At the phonons at Γ and the response to a field (r²SCAN+rVV10) level, rhombohedral rhodium iridium sulfide RhIrS3 (space group No. 148) (temperature: 600, bands: hse06, carriers: electrons, doping: 19) shows an ε_s (AMSET input) of 19.4 and an effective polar-optical-phonon (POP) energy of 38 meV.
According to r²SCAN, orthorhombic Y-Co-Pt compound Y2CoPt (space group No. 38) has an AFM ordering temperature (T_N) of 388 K, a mean-field transition temperature T_MF of 533 K, a θ_CW of 372 K, a bandwidth of spin-wave excitations of 480 meV and a spin-wave velocity along the fastest direction of 54 km s⁻¹.
At the HSE level, Mn2Mo3O8 (space group P63mc) shows a calculated energy gap of 2.41 eV.
At the HSE level, hexagonal Li3O(NO3) (space group No. 194) shows a calculated smallest valence-to-conduction band separation at the same k-point of 2.03 eV.
At the r²SCAN level, orthorhombic calcium copper oxide Ca3Cu2O5 (space group No. 71) shows a m_h* (∥ b) of 0.40 m_e, a c-axis hole effective mass of 3.5 m_e and an a-axis hole effective mass of 40 m_e.
According to r²SCAN, rhombohedral gadolinium lutetium oxide GdLuO3 (space group No. 148) has a crystal density of 8.76 g/cm^3 and a cohesive energy of the solid of 7.12 eV per atom.
At the r²SCAN+rVV10 level, monoclinic potassium scandium telluride KSc3Te5 (space group No. 12) shows an E_above_hull of 4 meV/atom, a cohesive energy of the solid of 4.36 eV per atom, a crystal density of 4.71 g/cm^3 and a ΔE_f with SOC of -1.449 eV per atom.
At the r²SCAN level, LiGdSn (space group P63mc) shows a net magnetic moment μ of 0.00 μ_B/atom.
At the r²SCAN+rVV10 level, MnSn3Se4 (space group Cmmm) shows an elastic tensor component C11 of 101 GPa, an elastic tensor component C12 of 17.8 GPa, an elastic tensor component C13 of 59.0 GPa, an elastic tensor component C22 of 140 GPa, an elastic tensor component C23 of 20.5 GPa and an elastic tensor component C33 of 96.7 GPa.
At the PBE0 level, rhombohedral perovskite CsGeI3 shows a calculated energy gap of 2.05 eV. As measured, it has a band gap of 1.6 eV.
According to r²SCAN+rVV10 with HSE06 band edges, Mn(Mg) in tetragonal MgGeSb2 (space group No. 122) (at the defect's most favorable μ limit) has an E_form at the VBM (q = -1) of 1.35 eV and an E_form at the VBM (q = -2) of 2.78 eV.
According to GGA-PBEsol, tetragonal gadolinium niobium oxide GdNbO4 (space group No. 141) (same cell size and shape as GdVO4) has a lowest zone-centre optic mode frequency (negative when imaginary) of -93.55 1/cm.
According to r²SCAN, tetragonal Pd-Cu-Au compound PdCu5Au4 (space group No. 123) has a 4d orbital population per Pd atom (occupied states) of 9.5, a Pd 4d-band center vs. E_F (occupied states) of -2.72 eV, a 3d orbital population per Cu atom (occupied states) of 9.8, a Cu 3d-band center vs. E_F (occupied states) of -2.47 eV, a 5d orbital population per Au atom (occupied states) of 9.7 and an Au 5d-band center vs. E_F (occupied states) of -4.85 eV.
At the PET-OMat-S (machine-learned potential) level, CoPdNi2In (space group P3m1) shows a B_0 of 129 GPa.
According to r²SCAN with HSE06 band edges, F on O's site in NaBS2O8 (space group P2/c) (site 4g at 0.16 0.15 0.99) has an unpaired-electron count n_unp at a net charge of +1 of 0.00, an unpaired-electron count n_unp at a net charge of 0 of 1 and an unpaired-electron count n_unp at a net charge of -1 of 0.00.
According to r²SCAN, fcc La (space group No. 225) has a ħω_p (intraband, unscreened) of 5.41 eV, a lowest plasmon excitation energy of 9.31 eV, a LSPR quality factor −ε′/ε″ (λ = 633 nm) of 0.56, a total solar absorptance of an opaque surface of 25 %, a visible transmittance T_vis at a film thickness of 10 nm of 20 % and a mean imaginary dielectric constant ε₂ due to interband transitions at wavelengths of 800 to 2500 nm of 59.